* LaO$_3$ in No. 63: MACE-MPA-0 (machine-learned potential) wavenumber of the lowest-lying optical phonon at the Brillouin zone centre (negative if imaginary) -131.6 cm⁻¹
* ordered SrScIn$_{0.75}$Ga$_{0.25}$ in No. 107, ε_[110] = +2%, uniaxial: r²SCAN wavenumber of the lowest-lying optical phonon at the Brillouin zone centre (negative if imaginary) 58.34 cm⁻¹
* Pb$_4$CaTe$_5$ in No. 139: r²SCAN wavenumber of the lowest-lying optical phonon at the Brillouin zone centre (negative if imaginary) 21.10 cm⁻¹
* ordered Sc$_{0.25}$Ga$_{0.5}$Al$_{0.25}$N in No. 10: PBEsol wavenumber of the lowest-lying optical phonon at the Brillouin zone centre (negative if imaginary) 136.8 cm⁻¹, one-third of the trace of the high-frequency dielectric tensor 7.892, polarization-averaged long-wavelength refractive index 2.809